When ZnSnGe2O6 (C2/c) is calculated with DFT-r2SCAN (remark: without LO-TO splitting), the top zone-centre optical mode is 932 cm^-1.

When CdPtSn2O6 (Cmmm) (external pressure of 3 GPa) is calculated with DFT-PBEsol (remark: without LO-TO splitting), the top zone-centre optical mode is 722 cm^-1.